* VCrFe [P4/nmm, No. 129]: GGA-PBEsol energy of formation -0.11 eV/atom